Calculated properties

GePdTe3 (space group C2/m) was studied in rev-vdW-DF2, where its formation energy from the elements equals -0.10 eV atom⁻¹.
Within HSE06 + spin-orbit coupling, CuLaSSrTe2 (space group Cmcm) is found to have an intrinsic carrier concentration at 600 K of 9.9e+14 cm⁻³ and an intrinsic carrier concentration at 900 K of 6.6e+16 cm⁻³.
L12 Au3Pt was studied in HSE12s, where its cell volume per atom equals 16.9 Å³ per atom.
CaIn2SnO6 (calcium indium tin oxide) (space group R3) (T = 600 K) was studied in r²SCAN, where its median mean free path of heat-carrying phonons equals 39 nm, its median heat-carrier speed equals 3.1 km/s and its median relaxation time τ of the heat carriers equals 9.9 ps.
Within r²SCAN, LiZn2GaO4 (space group I-42m) (temperature: 300) is found to have a c-axis lattice thermal conductivity at 300 K from the Boltzmann transport equation with r2SCAN of 28.55 W m⁻¹ K⁻¹.
Within HSE06, intermetallic RuRhPt4Al6 (space group I4/mmm) is found to have a D(E) averaged from about 0.4 eV below to about 0.4 eV above E_F of 0.206 states/eV per atom and a highest zone-center phonon frequency of the computed cell of 382.6 1/cm.
Within r²SCAN, Ca4OPSb (space group I4mm) (remark: without LO-TO splitting) is found to have a top zone-centre optical mode of 394 1/cm.
BIn4P5 (space group R3m) was studied in r2SCAN+D3(BJ)-ATM, where its D(E) averaged from about 0.2 eV below to about 0.2 eV above E_F equals 0.028 states/eV per atom.